Calculated properties

BiGaRuO₆ (space group P4₂nm), 600 K by r²SCAN -> lattice thermal conductivity 4.9 W/(m K), isotopically pure lattice thermal conductivity 4.9 W/(m K), lattice thermal conductivity in 100 nm grains 3.7 W/(m K), lattice thermal diffusivity 1.5 mm²/s, isochoric heat capacity 3.33 MJ/(m³ K), heat capacity weighted anharmonic linewidth percent of frequency 3.4
Rb2Te3 (space group Immm) by r²SCAN+rVV10, harmonic -> lowest optical phonon at Γ (negative if imaginary) by r2SCAN 35 cm⁻¹, highest phonon at Γ without the LO shift by r2SCAN 137 cm⁻¹, lowest phonon among the waves that double the cell (negative if imaginary) by r2SCAN -14 cm⁻¹, most imaginary phonon (negative, or 0 if there is none) by r2SCAN -14 cm⁻¹, top of the phonon spectrum by r2SCAN 151 cm⁻¹
TiPt₅Ga (space group P4/mmm) by PBEsol + spin-orbit coupling -> plasma energy 3.6 eV, root mean square Fermi speed 0.45 ×10⁶ m/s, coupling weighted logarithmic mean phonon energy 13 meV, coupling weighted root mean square phonon energy 16 meV, lambda times mean square phonon energy 46 meV², phonon energy below which half of lambda lies 13 meV
Ba6ThO8 (space group Fm-3m), temperature: 300, mass of: Ba, mass: 16.0 by Boltzmann equation in r²SCAN, with Ba's mass set to 16 -> share of the lattice thermal conductivity that is tunnelling between modes at 300 K by the Boltzmann equation in r2SCAN, with one element's mass changed 22.28 %, share of the heat-carrying phonons' scattering that is by four-phonon collisions at 300 K by the Boltzmann equation in r2SCAN, with one element's mass changed 12.1 %, free path beyond which half of the heat is carried at 300 K by the Boltzmann equation in r2SCAN, with one element's mass changed 21.7 nm, lattice thermal conductivity along a at 300 K by the Boltzmann equation in r2SCAN, with one element's mass changed 2.53 W/(m K), lattice thermal conductivity along b at 300 K by the Boltzmann equation in r2SCAN, with one element's mass changed 2.53 W/(m K), lattice thermal conductivity along c at 300 K by the Boltzmann equation in r2SCAN, with one element's mass changed 2.53 W/(m K)
Al2PSb (space group Cm), As substituting for Sb (site 1 of 3), 11.1% As by HSE06 -> calculated widest gap near the Fermi level 1.419 eV, calculated gap between filled and empty levels 1.419 eV
Cs₂MgCd₂Se₄ (space group C2/m) by r²SCAN+rVV10 -> volume 30 Å³/atom
Ag2FeI4 (space group I-42m) by r²SCAN+U+rVV10 -> electron mass (in the ab plane) 16 m_e, electron mass (along c) 8.4 m_e
Rb₆I₅ (space group C2/m) by r²SCAN+rVV10 -> mean Bader charge (Rb) 0.79 e, mean Bader charge (I) -0.84 e
La₆CoCl₁₁ (space group P4₂/n) by r²SCAN+rVV10 -> formation energy -2.4 eV/atom
LiNbCl₆ (space group R3̄), Li interstitial (Liᵢ) by r²SCAN+rVV10 with HSE06 band edges (remark: further charges may be stable; The perfect crystal gains by a distortion that a defect or a carrier set off in another calculation, so it is probably unstable at 0 K, and these numbers are for the undistorted form) -> transition level above valence band (+1/0) 2.42 eV, transition level below conduction band (+1/0) 0.71 eV
La₂Co₃RhAs₄ (space group P4̄m2) by r²SCAN -> band centre from the Fermi level (filled shells, Rh 4d) -2.62 eV, electrons per atom (filled shells, As 4s) 1.5, band centre from the Fermi level (filled shells, As 4s) -11.64 eV, electrons per atom (filled shells, As 4p) 3.6, band centre from the Fermi level (filled shells, As 4p) -4.03 eV
PbSnGeBr₆ (space group P4₂nm) by r²SCAN+rVV10 -> mean Bader basin volume (Pb) 25.4 Å³, mean Bader basin volume (Sn) 23.4 Å³, mean Bader basin volume (Ge) 17.6 Å³, mean Bader basin volume (Br) 39.9 Å³